According to r2SCAN, AlIn$_2$La (P4/mmm, #123) has an In quadrupolar coupling magnitude of 208 MHz, an In NQR frequency ν$_{NQR}$ (highest line) of 34.6 MHz, an electric field gradient V$_{zz}$ at Al of 2.44 ×10²¹ V/m², an electric field gradient asymmetry η at the aluminum nucleus of 0.00, an Al quadrupolar coupling magnitude of 8.66 MHz and an Al NQR frequency ν$_{NQR}$ (highest line) of 2.60 MHz.

At the r2SCAN+rVV10 level, AgFrHfTe$_3$ (P2$_1$/m, #11) shows a Hf quadrupolar coupling magnitude of 928 MHz and a Hf NQR frequency ν$_{NQR}$ (highest line) of 198 MHz.

At the r2SCAN level, AsGaLaNiRh (P4/nmm, #129) shows a Ga quadrupolar coupling magnitude of 4.88 MHz, a Ga NQR frequency ν$_{NQR}$ (highest line) of 2.44 MHz, an electric field gradient V$_{zz}$ at As of 3.46 ×10²¹ V/m², an electric field gradient asymmetry η at the arsenic nucleus of 0.00, an As quadrupolar coupling magnitude of 26.0 MHz and an As NQR frequency ν$_{NQR}$ (highest line) of 13.0 MHz.

According to r2SCAN+rVV10, Cs$_2$F$_2$HgI$_2$ (I4/mmm, #139) has an I quadrupolar coupling magnitude of 930 MHz, an I NQR frequency ν$_{NQR}$ (highest line) of 279 MHz, an electric field gradient V$_{zz}$ at F of 6.71 ×10²¹ V/m² and an electric field gradient asymmetry η at the fluorine nucleus of 0.23.

At the r2SCAN+rVV10 level, AlCaCsTe$_3$ (Cmcm, #63) shows a Ca quadrupolar coupling magnitude of 1.16 MHz, a Ca NQR frequency ν$_{NQR}$ (highest line) of 0.245 MHz, an electric field gradient V$_{zz}$ at Al of -2.45 ×10²¹ V/m², an electric field gradient asymmetry η at the aluminum nucleus of 0.45, an Al quadrupolar coupling magnitude of 8.67 MHz and an Al NQR frequency ν$_{NQR}$ (highest line) of 2.51 MHz.

According to r2SCAN, Mn$_9$ScZr$_2$ (C2, #5) has a Zr quadrupolar coupling magnitude of 15.5 MHz and a Zr NQR frequency ν$_{NQR}$ (highest line) of 4.19 MHz.

According to r2SCAN, B$_4$CaCo$_4$ (P4$_2$/n, #86) has a Co quadrupolar coupling magnitude of 17.4 MHz, a Co NQR frequency ν$_{NQR}$ (highest line) of 3.59 MHz, an electric field gradient V$_{zz}$ at B of 1.33 ×10²¹ V/m², an electric field gradient asymmetry η at the boron nucleus of 0.49, a B quadrupolar coupling magnitude of 1.30 MHz and a B NQR frequency ν$_{NQR}$ (highest line) of 0.677 MHz.

At the r2SCAN level, HfRuIr6 (P4/mmm) shows a Ru quadrupolar coupling magnitude of 22.9 MHz and a Ru NQR frequency ν$_{NQR}$ (highest line) of 6.88 MHz.

At the r2SCAN+U level, CoO$_9$Sr$_3$Ti$_2$ (P$\bar{3}$m1, #164) shows a Ti quadrupolar coupling magnitude of 0.726 MHz and a Ti NQR frequency ν$_{NQR}$ (highest line) of 0.155 MHz.

According to r2SCAN, Sc2CoNiGa4 (Amm2) has a Ni quadrupolar coupling magnitude of 9.35 MHz and a Ni NQR frequency ν$_{NQR}$ (highest line) of 4.81 MHz.

At the r2SCAN level, VFe4Co (P4/mmm) shows a Co quadrupolar coupling magnitude of 8.74 MHz and a Co NQR frequency ν$_{NQR}$ (highest line) of 1.87 MHz.

At the r2SCAN level, Nb2ZnIn (I4/mmm) shows a Zn quadrupolar coupling magnitude of 18.5 MHz, a Zn NQR frequency ν$_{NQR}$ (highest line) of 5.55 MHz, an electric field gradient V$_{zz}$ at In of -15.0 ×10²¹ V/m², an electric field gradient asymmetry η at the indium nucleus of 0.00, an In quadrupolar coupling magnitude of 280 MHz and an In NQR frequency ν$_{NQR}$ (highest line) of 46.7 MHz.